Simulation summary

formula & space group & case & method & remark & result \\
\hline
ordered BaAu$_{2}$Ga$_{1.5}$Al$_{0.5}$ & P-4m2, no. 115 & - & DFT (r2SCAN) & - & EFG tensor eigenvalue V$_{zz}$ for Ba 1.29 ×10²¹ V/m²; EFG asymmetry (Ba) 0.62; magnitude of the Ba quadrupole coupling constant 7.35 MHz; highest NQR transition frequency for Ba 3.91 MHz; EFG tensor eigenvalue V$_{zz}$ for Al -0.83 ×10²¹ V/m²; EFG asymmetry (Al) 0.00 \\
CdZnTe2 & I-42d & F on Te's site & r2SCAN+rVV10 with HSE06 band edges & - & zero-phonon line energy E$_{ZPL}$ for capture of an electron by the defect with charge 0 1.12 eV; ⟨ħω⟩ (e⁻ capture, initial q = 0) 14 meV \\
Mn$_{3}$Ga$_{2}$Si$_{4}$ & Cmcm, no. 63 & double counting: fixed, bands: pbesol, kelvin: 600 & PBEsol+DMFT at 600 K with a fixed double counting, paramagnetic & - & PM-state E$_{gap}$ (DMFT) 0.0 eV; effective mass enhancement from dynamical mean-field theory 1.77; Sommerfeld constant per formula unit calculated within DMFT 17.5 mJ/(mol K²); maximum single-axis long-lived local moment of the paramagnetic phase from DMFT 0.48 Bohr magnetons; largest single-axis instantaneous local moment from dynamical mean-field theory 1.90 Bohr magnetons \\
NiAs-type barium oxide & P6$_{3}$/mmc, no. 194 & - & GLLB-SC & doubtful & hole effective mass (harmonic mean over directions) 1.090 m_0 \\
CaP$_{2}$S$_{6}$ & C2/c, no. 15 & - & DFT (r2SCAN) & - & Ca root mean square displacement (1D RMSD) at 298 K 0.164 Å; P root mean square displacement (1D RMSD) at 298 K 0.119 Å; S root mean square displacement (1D RMSD) at 298 K 0.145 Å \\
Sr3CaNi2 & C2/m & - & r2SCAN+rVV10 & - & EFG tensor eigenvalue V$_{zz}$ for Ca 2.11 ×10²¹ V/m²; EFG asymmetry (Ca) 0.99; magnitude of the Ca quadrupole coupling constant 2.08 MHz; highest NQR transition frequency for Ca 0.399 MHz \\
red zinc diphosphide & - & Ge replacing P, 8b site (0.18, 0.7, 0.44), under growth conditions most favorable to the defect & r2SCAN with HSE06 band edges & - & defect formation energy at the valence band maximum (q = +1) 0.87 eV; defect formation energy at the valence band maximum (q = 0) 1.22 eV; defect formation energy at the valence band maximum (q = -1) 2.08 eV \\
Nb$_{3}$AuC & Cmcm, no. 63 & - & DFT (r2SCAN) & - & EFG tensor eigenvalue V$_{zz}$ for C 0.38 ×10²¹ V/m² \\
Ru$_{6}$PtNi$_{2}$ & P-3m1, no. 164 & at a pressure of 6 GPa & PET-OMat-S (machine-learned potential) & - & average volume per atom 13.2 Å³ per atom \\
Sc$_{2}$GeS & R-3m, no. 166 & - & DFT (r2SCAN) & - & color coordinate L* 72; CIELAB a* (+ red, − green) -2; b* coordinate in CIELAB colour space 5; C*$_{ab}$ 5 \\
Na$_{2}$PtS$_{2}$ & Cmc2$_{1}$, no. 36 & - & r2SCAN with spin–orbit coupling & The undoped crystal's own electrons and holes change the coefficient by 10 μV/K or more up to 10¹⁸ per cm³ at 900 K, and the second set's often at heavier doping and lower temperature too. Those values hang on the gap, and on giving electrons and holes the same relaxation time. r2SCAN usually makes a gap too narrow. HSE06 gives these bands a gap of 2.26 eV & intrinsic electrical conductivity divided by the relaxation time at 900 K 0.0045 ×10¹⁸ per Ω m s \\
LiCa$_{2}$N$_{8}$ & P4/mmm, no. 123 & - & DFT (r2SCAN) & - & net magnetic moment μ 0.00 μB per atom \\
TiRuC & P-62m, no. 189 & - & DFT (r2SCAN) & - & ε$_{2}$^inter(0.5 eV) 20; ε$_{2}$^inter(0.75 eV) 19; ε$_{2}$^inter(1 eV) 29; ε$_{2}$^inter(1.25 eV) 19; ε$_{2}$^inter(1.5 eV) 21; ε$_{2}$^inter(2 eV) 26 \\
Rb2NaAl2(PO4)3 & P21/c & - & DFT (r2SCAN) & - & energy above the ground-state hull 0.0 meV/atom; crystal binding energy relative to isolated atoms 5.42 eV per atom; D$_{calc}$ 3.14 g cm⁻³ \\
FrAlS$_{2}$ & C2/c, no. 15 & - & DFT-PBEsol & - & average volume per atom 31.1 Å³ per atom \\
TiMn$_{2}$Rh$_{3}$ & P4/mmm, no. 123 & - & DFT (r2SCAN) & - & D(E$_{F}$) 0.37 per eV per atom \\
HoVO4 & I41/amd & at 300 K & DFT (r2SCAN) & - & cubic force at classical thermal amplitudes (% of harmonic) 14; 4ph percentage of the scattering rate of heat-carrying modes 6; 100 × κ$_{C}$/(κ$_{P}$ + κ$_{C}$) 4 \\
ε-tricopper antimonide (0 0 1) surface & - & - & DFT (r2SCAN) & - & work function φ 4.56 eV \\
PbNi$_{2}$ScO$_{6}$ & R3, no. 146 & - & r2SCAN+U & - & calculated bandgap 0.00 eV \\
SrRuAl11 & C2/m & - & DFT (r2SCAN) & - & elastic constant C$_{46}$ -5.3 GPa \\
orthorhombic CaTiO$_{3}$ (001)/cubic ZnSe (110) interface & - & - & r2SCAN+rVV10 with HSE06 band edges & - & hole barrier from CaTiO$_{3}$ into ZnSe -2.59 eV; electron barrier from ZnSe into CaTiO$_{3}$ -1.00 eV \\
CsZr2N3 & I4/mmm & - & DFT (r2SCAN) & - & D$_{calc}$ 5.98 g cm⁻³; crystal binding energy relative to isolated atoms 5.81 eV per atom \\
BaAg2O2 & I41/amd & N on O's site & r2SCAN with HSE06 band edges & - & unpaired-spin count for q = +1 2; unpaired-spin count for q = 0 1; unpaired-spin count for q = -1 0.00 \\
TiPtNiCd & I-4m2, no. 119 & - & AM05 & - & density of electronic states g(E) within roughly 0.4 eV on either side of the Fermi level 0.758 states/eV per atom \\